RuMn in Pm-3m by r2SCAN → net spin moment 1.6 μ_B/atom
Zn3CdMg2Te6 in P3m1 by PBEsol+D3 (remark: doubtful: it includes the strain energy of another functional's geometry) → E_f -0.5 eV per atom
RuHgCu2Se4 in P2_1 by r2SCAN+rVV10 → crystal density 7.91 g/cc, E_compound − E_competing phases 57 meV atom⁻¹, electronic density of states at the Fermi level N(E_F) 0.09 per eV per atom
Zn2Ir2Mn4C in P4/mmm by r2SCAN → E_f -0.2 eV per atom
AlIrTiMg in F-43m by r2SCAN → K/G 2.01, longitudinal sound velocity 5.76 km/s, transverse elastic wave velocity v_t 3.15 km/s, Debye-averaged speed of sound 3.51 km/s, θ_Debye 424 K, theoretical minimum κ_L 1.1 W/m·K
potassium triniobate in Cmcm, F on the O site, site 8f at 0 0.43 0.56 by r2SCAN with HSE06 band edges (remark: further charges may be stable) → transition level ε(+1/0) measured from the VBM 3.67 eV
Co2PrP2 in I4/mmm, (103)-oriented surface, outermost layer Co, subsurface P by r2SCAN → outward displacement of the outermost Co atoms relative to the slab centre -0.26 Å
WSnPbO6 in P-31c by r2SCAN shifted to the HSE06 gap → calculated optical absorption onset relative to E_g 1.11 eV, absorption threshold for vertical transitions at α = 10 μm⁻¹ 3.81 eV, direct contribution to the absorption coefficient at 589 nm 0.00 per μm, ideal PCE at 0.5 μm absorber thickness (direct transitions only) 3.0 %